Calculated properties

Ni₅Mn₂Si [Pbam, orthorhombic] by r2SCAN => Mn magnetic moment 3.60 μB, Si magnetic moment -0.06 μB